First-principles data

Calculations on AlTlCs2H6 (#225) with r2SCAN yield an energy above hull of 63 meV/atom, a cohesive energy of 2.31 eV/atom, a density of 4.85 g/cm³ and a formation energy with spin-orbit coupling of -0.190 eV/atom.
With r2SCAN, we obtain for Rh3Ra2O8 (#2) an energy above hull of 71 meV/atom, a cohesive energy of 4.78 eV/atom, a density of 7.41 g/cm³ and a formation energy with spin-orbit coupling of -1.554 eV/atom.
With r²SCAN+rVV10, we obtain for FrGdSe4 (P4/nbm) an energy above hull of 0.0 meV/atom, a density of 6.39 g/cm³ and a formation energy with spin-orbit coupling of -1.347 eV/atom.
Calculations on CaMgNp2O8 (Cmmm) with r²SCAN+U yield an energy above hull of 27 meV/atom and a density of 6.87 g/cm³.
With r²SCAN+rVV10, we obtain for C13H12Cl3N3Zn (#2) an energy above hull of 152 meV/atom, a cohesive energy of 4.90 eV/atom and a density of 1.80 g/cm³.
Calculations on CeTlTeS (#160) with r²SCAN+rVV10 yield an energy above hull of 61 meV/atom, a cohesive energy of 4.52 eV/atom, a density of 6.50 g/cm³ and a formation energy with spin-orbit coupling of -1.412 eV/atom.
Calculations on NpBaRbO4 (#107) with r²SCAN+U yield an energy above hull of 0.0 meV/atom and a density of 6.63 g/cm³.
With r²SCAN+rVV10, we obtain for GdKCs2Br6 (#225) an energy above hull of 26 meV/atom, a cohesive energy of 3.66 eV/atom and a density of 3.92 g/cm³.
With r²SCAN+rVV10, we obtain for HgNa2SI2 (#63) an energy above hull of 23 meV/atom, a cohesive energy of 2.54 eV/atom, a density of 4.70 g/cm³ and a formation energy with spin-orbit coupling of -1.033 eV/atom.
Calculations on C23H14O3 (#2) with r²SCAN+rVV10 yield an energy above hull of 235 meV/atom, a cohesive energy of 5.53 eV/atom and a density of 1.42 g/cm³.
With r²SCAN+rVV10, we obtain for CeTl3Br7 (#8) an energy above hull of 62 meV/atom, a cohesive energy of 3.28 eV/atom, a density of 5.71 g/cm³ and a formation energy with spin-orbit coupling of -1.254 eV/atom.
Calculations on Li2Yb5O4(BO3)3 (P21/m) with r2SCAN yield an energy above hull of 11 meV/atom, a cohesive energy of 6.07 eV/atom, a density of 6.96 g/cm³ and a formation energy with spin-orbit coupling of -3.110 eV/atom.